DFT results

Calculations on ZrNiBi in Cmcm, No. 63 with rev-vdW-DF2 yield a volume of the unit cell (Z = 4) of 261.9 Å³.

With DFT (PBEsol), we obtain for V<sub>3</sub>Ru<sub>2</sub> in P4/mmm, No. 123 a unit-cell volume of 130.3 Å³ and a number of formula units Z of 2.

Calculations on Mo<sub>3</sub>SSe<sub>3</sub>Te<sub>2</sub> in Cm, No. 8 with rev-vdW-DF2 yield a unit cell volume of 396.6 Å³ and a number of atoms in the cell of 18.

With BEEF-vdW, we obtain for CoGe<sub>2</sub>Al<sub>6</sub> in P-62m, No. 189 a cell volume V (Z = 1) of 144.9 Å³.